Simulation summary

| formula | space group | case | functional | remark | result |
|---|---|---|---|---|---|
| tetragonal intermetallic Pr2PdGa7 | P-4m2 | - | PBEsol, from the Fermi surface | - | mean plasma frequency 3.62 eV |
| Ba3Mg2Cu2P4 | P-3m1 | - | r2SCAN meta-GGA | - | average electron effective mass 0.77 m_0 |
| L12 Cu3Al | - | V(Cu)^{×}, Cu-rich | r2SCAN meta-GGA | - | ΔEf without atomic relaxation 1.15 eV; change in total magnetization 0.0 Bohr magnetons |
| TaNb2W2Mo4 | C2/m | - | r2SCAN meta-GGA | - | interband contribution to ε2 at 3 eV 21; interband contribution to ε2 at 5 eV 22 |
| Lu3VO7 | C2/m | - | r2SCAN meta-GGA | - | theoretical band gap 3.3 eV |
| Pr2ThS5 | Pnma | - | r2SCAN meta-GGA | - | optical dielectric constant 7.27; ε_ion 11.7; index of refraction (n) 2.70; optical anisotropy Δn 0.036; below-bandgap Fresnel reflectance 0.211; optical polarizability 31.0 Å³ per formula unit |
| tetragonal VSi2 (vanadium silicide) | I4/mmm | - | r2SCAN meta-GGA | - | vanadium 3d density of states at the Fermi energy per eV per vanadium atom 0.84; silicon 3p density of states at the Fermi energy per eV per silicon atom 0.11 |
| monoclinic MgScSbO5 | P21/c | - | r2SCAN meta-GGA | - | volume 11 Å³ per atom |
| hexagonal Ru2B3(10-11) on cubic SrSe(100) | - | - | r²SCAN+rVV10 with HSE06 band edges | this method failed a lab check: a barrier's change between two metals on one substrate | n-type barrier height 1.48 eV; p-type barrier height 1.46 eV |
| rhombohedral intermetallic Nb2Cr3Mn | R-3m | - | r²SCAN + spin-orbit coupling | - | spin magnetization 0.38 T |
| NaSmW2O8 | I-4 | - | r2SCAN meta-GGA | 4f moments left out | magnetic moment 0.0 μB per atom |
| Nb2C(0001) with an Ag(111) overlayer | - | - | r²SCAN+rVV10 | - | ideal work of separation (W_sep) 3.15 J/m2; effective work of adhesion min(W_sep, 2γ_metal) 2.48 J/m2; Young contact angle θY 0 deg; interfacial distance 2.50 angstrom |
| tetragonal intermetallic Nb2Pd9Zn | P4/mmm | - | r2SCAN meta-GGA | - | CIELAB lightness L* 84; redness (a*) 1; yellowness (b*) 3; colour coordinate C* (CIELAB) 3 |
| monoclinic intermetallic MoRu2 | C2/m | (110) face, 10.5 Å film | DFT (PBEsol) | - | density of states within about 0.2 eV of the Fermi energy 1.022 states/eV per atom |
| Fd-3m Fe3O4(100) on Fm-3m GeTe(100) | - | - | r²SCAN+rVV10 | - | minimum distance across the interface d_min 2.53 angstrom; interface dipole (ID) -0.38 eV |
| trigonal YTiRuO6 (yttrium titanium ruthenium oxide) | P-31c | double counting: following, bands: pbesol, kelvin: 600 | PBEsol+DMFT at 600 K | - | percentage of magnetic-ion-derived states at the poorer edge of the DMFT gap Eg, reported as 0 if Eg is zero or set by a wide band 51 % |
| trigonal CsNaSnBr6 (cesium sodium tin bromide) | P312 | - | r²SCAN+rVV10 | - | occupation n_5p per Cs atom 6.0; cesium 5p band centre (filled states only, valence band top at zero) -6.50 eV; occupation n_5s per Sn atom 1.2; tin 5s band centre (filled states only, valence band top at zero) -7.09 eV; occupation n_5p per Sn atom 1.9; occupation n_4p per Br atom 5.5 |
| Ba2SrIn2As4 | C2/m | at 300 K | r²SCAN+rVV10 | - | a-axis lattice thermal conductivity of a single 100 nm grain 0.97 W/(m K); grain-interior phonon thermal conductivity parallel to b at 100 nm grain size 1.8 W/(m K); c-axis lattice thermal conductivity of a single 100 nm grain 0.88 W/(m K) |
| monoclinic intermetallic CrRh | C2/m | - | r2SCAN meta-GGA | - | DOS at EF 0.75 per eV per atom |
| monoclinic NaTl3In2Cl6 (sodium thallium indium chloride) | C2/m | - | r²SCAN+rVV10 | - | occupation n_6s per Tl atom 1.9; thallium 6s band centre (filled states only, valence band top at zero) -4.26 eV; occupation n_6p per Tl atom 0.8; occupation n_5s per In atom 1.8; indium 5s band centre (filled states only, valence band top at zero) -2.38 eV; occupation n_5p per In atom 0.9 |
| hexagonal Zr3Au4Ge2 (zirconium gold germanide) | P-62m | - | r2SCAN meta-GGA | - | Re εr at 633 nm wavelength 14; Im(ε) at 633 nm 20 |
| monoclinic NdNOF4 | P21/m | - | HSE06 hybrid DFT | 4f levels left out | theoretical smallest direct band-gap energy Eg,dir 4.94 eV |
| rhombohedral Ba3(AsO4)2 | R-3m | at 300 K | r2SCAN meta-GGA | - | cubic-to-harmonic force ratio in percent at classical thermal displacements 17; percent 4-phonon contribution to τ⁻¹ of heat-carrying phonons 26; percent of lattice heat conduction due to interband phonon tunneling 19 |
| AgCuAl2O4 | P-6m2 | Sr on Ag's site, in the growth that favours it most | r²SCAN with HSE06 band edges | further charges may be stable | formation energy in the +1 charge state with the Fermi level at the valence band maximum 2.86 eV |
| orthorhombic intermetallic MnIr2Al8 | Immm | - | r2SCAN meta-GGA | - | unsigned on-site spin magnetic moment (Mn, w/ SOC) 2.59 Bohr magnetons |
| blue gold (AuIn2) | - | +0.8% uniaxial strain along [111] | r2SCAN meta-GGA | - | lowest ω_opt(Γ) (< 0 if imaginary) 113.9 1/cm |
| tetragonal CdZnTe2(100) [zincblende (110)] on orthorhombic CaSnO3(100) | - | - | r²SCAN+rVV10 | - | separation work 0.60 J/m2; minimum distance across the interface d_min 1.87 angstrom; interface dipole (ID) -0.37 eV |
| orthorhombic RbSn3Sb3 (rubidium tin antimonide) | Pnma | - | HSE06 hybrid DFT | - | magnetic moment 0.0 μB per atom |
| monoclinic BaGe7N10 | Pc | - | r2SCAN meta-GGA | - | hole mass 3° off the bc-plane normal 2.2 m_0; b-axis hole effective mass 3.4 m_0; hole effective mass at 3° from the c axis 12 m_0 |
| La2NiMnO6 | Fm-3m | - | r2SCAN meta-GGA | - | avg. spin mag. moment per Ni (own + induced) 1.77 Bohr magnetons; avg. spin mag. moment per Mn (own + induced) 3.21 Bohr magnetons |
| tetragonal AlTiTaO6 (aluminum titanium tantalum oxide) | P42nm | - | r²SCAN shifted to the HSE06 gap | - | direct absorption edge (α = 1 μm⁻¹) 4.43 eV; theoretical energy difference ΔE (absorption onset minus band gap) 0.76 eV; direct absorption edge (α = 10 μm⁻¹) 4.65 eV; direct optical absorption coefficient α at λ = 589 nm 0.00 per μm; ideal solar conversion efficiency of a 0.5 micron thick PV cell without phonon-assisted absorption 0.0 % |
| Zn3BeS4 | I-42m | - | HSE06+D3 | - | theoretical smallest direct band-gap energy Eg,dir 4.12 eV; theoretical density 3.91 g/cm³; E_compound − E_competing phases 13 meV/atom |